La2Mg5Ag3 (Cmc21, orthorhombic) was studied in r²SCAN, where its formation energy relative to the convex hull equals 38 meV atom⁻¹, its cohesive energy per atom equals 2.70 eV per atom, its DOS at the Fermi level equals 0.68 per eV per atom, its bare linear specific-heat coefficient γ_b equals 16.0 mJ/(mol K²) and its mass density equals 4.99 g/cc.
Within PBEsol+DMFT, CoNi3Pt2 (P3m1, trigonal) is found to have a Sommerfeld constant of 85.56 mJ/(mol K²).
Within PET-OMAD-S (machine-learned potential), CuPd (P-6m2, hexagonal) is found to have a lowest ω_opt(Γ) (< 0 if imaginary) of 111.3 cm⁻¹, a linear CTE α_avg (300 K) of 13.01 ppm/K, a linear thermal expansion coefficient perpendicular to the c axis at 300 K of 12.54 ppm/K, an α_c at 300 K of 13.95 ppm/K, a Grüneisen constant γ at 300 K of 2.268 and a molar heat capacity at constant pressure and 300 K of 48.72 J/(mol K).
La3Sn2 (P4/mbm, tetragonal) was studied in r²SCAN, where its formation energy relative to the convex hull equals 42 meV atom⁻¹, its cohesive energy per atom equals 4.50 eV per atom, its DOS at the Fermi level equals 0.45 per eV per atom, its bare linear specific-heat coefficient γ_b equals 5.30 mJ/(mol K²), its mass density equals 6.44 g/cc and its ΔE_f with SOC equals -0.840 eV per atom.
Within r²SCAN, V4Co5As5 (I-4) is found to have a vib. entropy (50 K) of 14 J/(mol K), a vib. entropy (100 K) of 74 J/(mol K), a vib. entropy (200 K) of 224 J/(mol K), a vib. entropy (298 K) of 340 J/(mol K), a vib. entropy (600 K) of 570 J/(mol K) and a vib. entropy (1000 K) of 745 J/(mol K).
Ta7Fe6 (R-3m, rhombohedral) was studied in r²SCAN, where its isochoric molar heat capacity at 50 K equals 82 J/(mol K), its isochoric molar heat capacity at 100 K equals 196 J/(mol K), its isochoric molar heat capacity at 200 K equals 281 J/(mol K), its isochoric molar heat capacity at 298 K equals 303 J/(mol K), its isochoric molar heat capacity at 600 K equals 318 J/(mol K) and its isochoric molar heat capacity at 1000 K equals 322 J/(mol K).
Within PBEsol+DMFT, Co6Ge2Si (P-62m, hexagonal) is found to have a Sommerfeld constant of 74.772 mJ/(mol K²).
Within r²SCAN, Ti2PdC (R-3m) is found to have a formation energy relative to the convex hull of 40 meV atom⁻¹, a cohesive energy per atom of 6.04 eV per atom, a DOS at the Fermi level of 0.67 per eV per atom, a bare linear specific-heat coefficient γ_b of 6.32 mJ/(mol K²) and a mass density of 6.78 g/cc.
FeCuAl (P4/nmm, tetragonal) was studied in r2SCAN, harmonic, where its ω_upper/ω_lower of the lowest phonon gap (r2SCAN, 1 if none) equals 1, its vibrational zero-point energy at the r²SCAN level equals 39.9 meV atom⁻¹ and its vibrational entropy S_vib at 298 K (r2SCAN) equals 82.8 J/(mol K).
CaLa2PtO6 (P21/c, monoclinic) was studied in r²SCAN, where its isochoric molar heat capacity at 50 K equals 39 J/(mol K), its isochoric molar heat capacity at 100 K equals 94 J/(mol K), its isochoric molar heat capacity at 200 K equals 167 J/(mol K), its isochoric molar heat capacity at 298 K equals 202 J/(mol K), its isochoric molar heat capacity at 600 K equals 235 J/(mol K) and its isochoric molar heat capacity at 1000 K equals 244 J/(mol K).
Within r²SCAN, Ca4Mg3In2 (P-3m1) is found to have a formation energy relative to the convex hull of 51 meV atom⁻¹, a cohesive energy per atom of 2.32 eV per atom, a DOS at the Fermi level of 0.62 per eV per atom, a bare linear specific-heat coefficient γ_b of 13.14 mJ/(mol K²) and a mass density of 2.92 g/cc.
Within r2SCAN+U, silver cobalt oxide (AgCoO2) (P63/mmc, hexagonal) is found to have a vib. entropy (50 K) of 4.8 J/(mol K), a vib. entropy (100 K) of 18.0 J/(mol K), a vib. entropy (200 K) of 46.0 J/(mol K), a vib. entropy (298 K) of 71.6 J/(mol K), a vib. entropy (600 K) of 130.0 J/(mol K) and a vib. entropy (1000 K) of 178.4 J/(mol K).